When AlAs2In4Sb3 (space group Cm) is calculated with DFT (r2SCAN), the frequency of the highest optical mode at Γ in the computed cell is 307.4 1/cm.

We ran DFT (r2SCAN) on In4GaAs4P (space group Imm2) and found that its frequency of the highest optical mode at Γ in the computed cell is 315.9 1/cm and its ΔH_mix relative to Ga5As4P (Imm2) and In5As4P (Imm2) is 16.41 meV/atom.